DFT results

Zn2SnSe4 in I-4, at p = 3 GPa by DFT-PBEsol (remark: doubtful) -> mean clamped-ion dielectric constant 9.429, static refractive index n(0) averaged over directions 3.071
K2PoI6 in I4/m by DFT (r2SCAN) -> mean clamped-ion dielectric constant 4.678, static refractive index n(0) averaged over directions 2.163
CaSn2Se3 in Immm, +1.5% [001]/[010] shear strain by r2SCAN+D3(BJ) (remark: doubtful: the cell may not be fully relaxed) -> mean clamped-ion dielectric constant 15.81
Y2Au2S3O in Pm by DFT (r2SCAN) (remark: doubtful: it relaxed to a cell whose proportions differ from the given one's by over 8%) -> mean clamped-ion dielectric constant 6.073, static refractive index n(0) averaged over directions 2.464
Zn3STeSe in Cc by DFT (r2SCAN) -> mean clamped-ion dielectric constant 6.658, static refractive index n(0) averaged over directions 2.580
Au3As in Pm-3m by r2SCAN+D3(BJ) (remark: doubtful) -> mean clamped-ion dielectric constant 15.43, static refractive index n(0) averaged over directions 3.928
BeAg2SnS4 in I-4 by DFT-PBEsol (remark: doubtful) -> mean clamped-ion dielectric constant 8.404, static refractive index n(0) averaged over directions 2.899
NaKPdC2 in P3m1 by DFT-PBEsol (remark: doubtful) -> mean clamped-ion dielectric constant 6.691, static refractive index n(0) averaged over directions 2.587
LaYPd2O5 in Pm by r2SCAN+D3(BJ)-ATM -> mean clamped-ion dielectric constant 6.576, static refractive index n(0) averaged over directions 2.564
CsLi3Cl4 in Cmmm by r2SCAN+D3(BJ) -> mean clamped-ion dielectric constant 2.720, static refractive index n(0) averaged over directions 1.649